Simulation summary

## monoclinic Li3CuGa2Al2Ge8N16 (Pm)
hybrid DFT (HSE06) results
calculated smallest direct band-gap energy E_g,dir: 2.45 eV
calculated band gap including spin-orbit coupling: 2.43 eV

## tetragonal KH4F5 (I41/a)
DFT (r2SCAN) results
dimensionless Fröhlich coupling strength for electrons: 5.36
E_b (electron polaron): 265 meV
conduction-band polaron mass: 3.0 m_e
α_h: 26.2
mean energy of the longitudinal polar phonons: 46 meV

## Ba2SiSe4 (P21/m), at 600 K
r2SCAN+rVV10 results
50% quantile of the κ_L-weighted phonon frequency distribution for a 100 nm grain size: 32 cm-1
90% quantile of the κ_L-weighted phonon frequency distribution for a 100 nm grain size: 116 cm-1

## orthorhombic LaNdMn2As2Te2 (Pmm2)
r2SCAN+rVV10 results
bulk modulus K: 60 GPa

## amorphous Ge16Sb7S77
r2SCAN+D3 results
remark: a learned potential made the glass
per-atom formation energy: -0.149 eV per atom

## TaN(10-10) [P-6m2]/PtF4(100) [Fdd2] interface
r2SCAN+rVV10 results
minimum interfacial distance: 2.13 angstrom
interface dipole: -3.98 eV

## cubic YPtSn (F-43m)
DFT (LDA) results
E_form: -1.1 eV per atom

## trigonal Sc2O2S (P-3m1)
DFT (r2SCAN) results
min. optical phonon freq. at Γ (imag. as negative): 196.6 cm-1
lattice thermal conductivity at room temperature, averaged over x, y and z: 15.29 W/(m·K)
phonon thermal conductivity perpendicular to the c-axis at room temperature: 16.95 W/(m·K)
lattice contribution to the c-axis thermal conductivity at room temperature: 11.97 W/(m·K)
mean phonon thermal conductivity κ_ph at room temperature, excluding phonon-isotope scattering: 15.43 W/(m·K)

## orthorhombic C3H7NO4 (Pna21)
r2SCAN+rVV10 results
closest H–O contact distance: 0.98 angstrom
closest C–H contact distance: 1.09 angstrom
closest O–N contact distance: 1.22 angstrom

## Y2IrPd (Fm-3m)
DFT (r2SCAN) results
remark: metallic, and in good metals electrons carry most of the heat
bulk/shear modulus ratio: 2.87
speed of sound (longitudinal): 4.24 km/s
transverse sound velocity: 2.07 km/s
mean sound speed: 2.32 km/s
Debye temperature θ_D: 253 K
minimum lattice thermal conductivity: 0.62 W/(m·K)

## tetragonal MgCdSn2P4 (I-4)
r2SCAN+rVV10 shifted to the HSE06 gap results
calculated energy difference ΔE (absorption onset minus band gap): 0.08 eV
absorption threshold for vertical transitions at α = 10 μm⁻¹: 2.62 eV
coefficient of direct absorption for 589 nm light: 3.8 per μm
theoretical maximum power conversion efficiency of a 0.5 μm thick solar cell from direct absorption: 25.7 %

## triclinic C16H14O10 (P-1)
r2SCAN+rVV10 results
elastic modulus c11: 29.3 GPa
elastic modulus c12: 17.4 GPa
elastic modulus c13: 21.9 GPa
elastic modulus c22: 18.1 GPa
elastic modulus c23: 12.2 GPa
elastic modulus c33: 82.8 GPa